DFT results

## monoclinic Ag₂Au₆Sn (C2/m, monoclinic)
r2SCAN meta-GGA results
per-atom electron population of the occupied Sn(5p) states: 2.9
centre of gravity of the occupied Sn 5p states with respect to the Fermi energy: -4.10 eV

## Ba6PdAs2N (P21/c)
r2SCAN+rVV10 results
per-atom electron population of the occupied As(4p) states: 4.8
centre of gravity of the occupied As 4p states with respect to the Fermi energy: -2.08 eV
per-atom electron population of the occupied N(2p) states: 4.7
centre of gravity of the occupied N 2p states with respect to the Fermi energy: -1.96 eV

## NaLi2I2Br (Cmc21)
r2SCAN+rVV10 results
per-atom electron population of the occupied I(5p) states: 5.7
occupied I 5p band center relative to the valence band maximum: -0.74 eV
per-atom electron population of the occupied Br(4p) states: 5.8
occupied Br 4p band center relative to the valence band maximum: -1.57 eV

## orthorhombic VMo₂Cr₃ (Cmmm, orthorhombic)
r2SCAN meta-GGA results
per-atom electron population of the occupied V(3d) states: 3.8
centre of gravity of the occupied V 3d states with respect to the Fermi energy: -1.74 eV
per-atom electron population of the occupied Mo(4d) states: 5.2
centre of gravity of the occupied Mo 4d states with respect to the Fermi energy: -2.76 eV
per-atom electron population of the occupied Cr(3d) states: 5.1
centre of gravity of the occupied Cr 3d states with respect to the Fermi energy: -1.99 eV

## Ba4MgAg3 (Pmm2)
r2SCAN meta-GGA results
per-atom electron population of the occupied Ba(5p) states: 6.0
centre of gravity of the occupied Ba 5p states with respect to the Fermi energy: -14.49 eV
per-atom electron population of the occupied Ag(4d) states: 9.9
centre of gravity of the occupied Ag 4d states with respect to the Fermi energy: -4.89 eV

## monoclinic Sc₂Zr₃Ge₄ (P2₁/c, monoclinic)
r2SCAN meta-GGA results
per-atom electron population of the occupied Sc(3d) states: 1.8
centre of gravity of the occupied Sc 3d states with respect to the Fermi energy: -1.62 eV
per-atom electron population of the occupied Zr(4d) states: 3.1
centre of gravity of the occupied Zr 4d states with respect to the Fermi energy: -1.94 eV
per-atom electron population of the occupied Ge(4s) states: 1.4
centre of gravity of the occupied Ge 4s states with respect to the Fermi energy: -8.75 eV

## Hf3ZrAs2P2 (P3m1)
r2SCAN meta-GGA results
per-atom electron population of the occupied Hf(5d) states: 3.1
per-atom electron population of the occupied Zr(4d) states: 3.1
centre of gravity of the occupied Zr 4d states with respect to the Fermi energy: -3.15 eV
per-atom electron population of the occupied As(4s) states: 1.5
centre of gravity of the occupied As 4s states with respect to the Fermi energy: -11.56 eV
per-atom electron population of the occupied As(4p) states: 3.8

## hexagonal BaIr₃Si₂ (P6/mmm, hexagonal)
r2SCAN meta-GGA results
per-atom electron population of the occupied Ba(5p) states: 6.0
centre of gravity of the occupied Ba 5p states with respect to the Fermi energy: -12.82 eV
per-atom electron population of the occupied Ir(5d) states: 8.2
centre of gravity of the occupied Ir 5d states with respect to the Fermi energy: -2.96 eV
per-atom electron population of the occupied Si(3p) states: 2.8
centre of gravity of the occupied Si 3p states with respect to the Fermi energy: -4.54 eV

## triclinic C₂₅H₃₂F₆NO₂PRu (P1, triclinic)
r2SCAN+rVV10 results
per-atom electron population of the occupied C(2p) states: 2.9
occupied C 2p band center relative to the valence band maximum: -4.63 eV
per-atom electron population of the occupied P(3p) states: 0.8
occupied P 3p band center relative to the valence band maximum: -8.01 eV
per-atom electron population of the occupied O(2p) states: 4.7
occupied O 2p band center relative to the valence band maximum: -3.02 eV

## Ca2Pt2InGa3 (Cm)
r2SCAN meta-GGA results
per-atom electron population of the occupied Ga(4s) states: 1.3
centre of gravity of the occupied Ga 4s states with respect to the Fermi energy: -6.42 eV
per-atom electron population of the occupied Ga(4p) states: 2.4
centre of gravity of the occupied Ga 4p states with respect to the Fermi energy: -3.01 eV

## hexagonal UCo₄B (P6/mmm, hexagonal)
r2SCAN meta-GGA results
per-atom electron population of the occupied U(6d) states: 3.1
centre of gravity of the occupied U 6d states with respect to the Fermi energy: -3.32 eV
per-atom electron population of the occupied U(5f) states: 2.9
centre of gravity of the occupied U 5f states with respect to the Fermi energy: -1.14 eV
per-atom electron population of the occupied Co(3d) states: 7.8
centre of gravity of the occupied Co 3d states with respect to the Fermi energy: -2.38 eV

## K3TaS4 (Pnma)
r2SCAN+rVV10 results
per-atom electron population of the occupied K(3p) states: 6.0
occupied K 3p band center relative to the valence band maximum: -12.83 eV
per-atom electron population of the occupied Ta(5d) states: 3.7
per-atom electron population of the occupied S(3p) states: 4.8
occupied S 3p band center relative to the valence band maximum: -1.48 eV

## trigonal Sc₄CNS₂ (P-3m1, trigonal)
r2SCAN meta-GGA results
per-atom electron population of the occupied Sc(3d) states: 1.6
centre of gravity of the occupied Sc 3d states with respect to the Fermi energy: -3.28 eV
per-atom electron population of the occupied C(2p) states: 3.5
centre of gravity of the occupied C 2p states with respect to the Fermi energy: -2.25 eV
per-atom electron population of the occupied N(2p) states: 4.3
centre of gravity of the occupied N 2p states with respect to the Fermi energy: -4.13 eV

## orthorhombic MgTiZn₄ (Pmmm, orthorhombic)
r2SCAN meta-GGA results
per-atom electron population of the occupied Ti(3d) states: 3.3
centre of gravity of the occupied Ti 3d states with respect to the Fermi energy: -1.56 eV
per-atom electron population of the occupied Zn(3d) states: 10
centre of gravity of the occupied Zn 3d states with respect to the Fermi energy: -7.71 eV

## monoclinic C₄H₁₀N₄Si (P2₁, monoclinic)
r2SCAN+rVV10 results
per-atom electron population of the occupied H(1s) states: 0.8
occupied H 1s band center relative to the valence band maximum: -4.96 eV

## Rb3NpF6 (P21/c)
r2SCAN+U results
per-atom electron population of the occupied Rb(4p) states: 6.0
occupied Rb 4p band center relative to the valence band maximum: -11.84 eV
per-atom electron population of the occupied Np(6d) states: 0.9
occupied Np 6d band center relative to the valence band maximum: -6.11 eV
per-atom electron population of the occupied Np(5f) states: 4.2
occupied Np 5f band center relative to the valence band maximum: -0.25 eV